Calculated properties

compound & symmetry & functional & unit cell volume [Å³] & number of formula units Z & volume per atom [Å³] \\
\hline
RbMnO4 & I41/a & DFT-PBE & 451.4 & 4 & 18.81 \\